{"compound": "Tl₃SbS₃", "space_group": "R3m", "method": "r²SCAN and r²SCAN+rVV10", "static dielectric constant ε0": 21.8}
{"compound": "Ca₂(Se₂O₅)(SeO₃)", "space_group": "P-1", "method": "r²SCAN", "static dielectric constant ε0": 8.3}
{"compound": "CdGeO₃", "space_group": "R-3c", "method": "PBEsol", "remark": "doubtful", "static dielectric constant ε0": 51.5}
{"compound": "RbNaCdSe2", "space_group": "I-4m2", "method": "PBEsol", "remark": "doubtful", "static dielectric constant ε0": 13.3}
{"compound": "V6O11", "space_group": "P-1", "method": "r²SCAN+U and HSE06", "static dielectric constant ε0": 25.5}
{"compound": "Al₅C₃N", "space_group": "P6₃mc", "system": "(10-10) biaxial strain, ε = -1.5%", "method": "PBEsol", "static dielectric constant ε0": 15.0}
{"compound": "CsTbS₂ (cesium terbium sulfide)", "space_group": "R-3m", "method": "r²SCAN and r²SCAN+rVV10", "static dielectric constant ε0": 11.8}
{"compound": "In₂O₃ (indium oxide)", "space_group": "P-42₁c", "method": "PBEsol", "remark": "doubtful", "static dielectric constant ε0": 11.2}
{"compound": "LiZn₂GaSe₄ (lithium zinc gallium selenide)", "space_group": "I-42m", "method": "PBEsol", "static dielectric constant ε0": 9.5}
{"compound": "MgAl₂Se₄ (magnesium aluminum selenide)", "space_group": "I-42m", "method": "PBEsol", "static dielectric constant ε0": 8.3}
{"compound": "Ba4WN4Cl2", "space_group": "P21/m", "method": "r²SCAN and r²SCAN+rVV10", "static dielectric constant ε0": 12.2}
{"compound": "Cs₂PdSb₂ (cesium palladium antimonide)", "space_group": "Cmcm", "method": "r²SCAN and r²SCAN+rVV10", "static dielectric constant ε0": 12.1}